DFT results

* rock-salt TbTe(100)/cubic PbSe(100): r2SCAN+rVV10 shortest interfacial contact distance 2.95 Å
* orthorhombic Sc2NbRu3 [Cmmm, #65]: DFT (r2SCAN) ratio of bulk modulus to shear modulus 2.00, longitudinal wave velocity 6.05 km s⁻¹, transverse acoustic velocity 3.32 km s⁻¹, average acoustic velocity 3.70 km s⁻¹, Debye temperature θ_D 436 K, minimum phonon thermal conductivity 1.1 W/(m K)
* tetragonal Ca2La4Mn2ON [I4/mmm, #139]: DFT (PBEsol) frequency of the lowest Γ-point optical mode (negative values denote imaginary frequencies) -42.66 cm^-1
* tetragonal MnFeIr2Co2In2 [P-4m2, #115]: DFT (r2SCAN) V/N 14.6 A^3/atom
* chalcopyrite lithium gallium telluride [I-42d, #122], electron carriers: r2SCAN + SOC max. power factor/τ (T = 300 K) 15 ×10¹⁰ W/(m K² s), max. power factor/τ (T = 600 K) 41 ×10¹⁰ W/(m K² s), max. power factor/τ (T = 900 K) 58 ×10¹⁰ W/(m K² s)
* Fe2P-type dinickel phosphide: DFT (r2SCAN) modulus of elasticity in shear 42 GPa, Young's modulus 119 GPa
* rhombohedral In2Al3N5 [R-3m, #166]: DFT (r2SCAN) frequency of the lowest Γ-point optical mode (negative values denote imaginary frequencies) 91.25 cm^-1, orientation-averaged phonon thermal conductivity at 300 K 11.67 W/(m K), basal-plane (⊥ c) lattice thermal conductivity at T = 300 K 12.91 W/(m K), c-axis lattice thermal conductivity at 300 K 9.175 W/(m K), average κ_L at 300 K (isotopically pure) 11.68 W/(m K)
* monoclinic SrVN2 [P21/c, #14], (1 1 0) slab, terminated by half a layer of V2N4, with SrV beneath: DFT (r2SCAN) surface energy γ 1.18 J/m^2
* tetragonal TaSb2N3 [P4/mmm, #123]: DFT (PBEsol) (remark: doubtful) E_form 0.58 eV per atom
* orthorhombic indium oxyfluoride (InOF) [Fddd, #70], In 3d core electrons, reference: indium, in space group 139: DFT (r2SCAN) core-electron binding energy (CEBE) measured from the VB top 442.81 eV, core-level binding energy shift -1.09 eV, core-level shift in the initial-state approximation -3.08 eV, BE shift due to core-hole screening 1.98 eV
* monoclinic NaAg2GeF8 [P2/m, #10]: hybrid DFT (HSE06) magnitude of the largest Ag magnetic moment within atomic spheres 0.31 μB, magnitude of the largest F magnetic moment within atomic spheres 0.16 μB
* tetragonal KTh2Si6N11 [P4bm, #100]: DFT (r2SCAN) E_form -1.36 eV per atom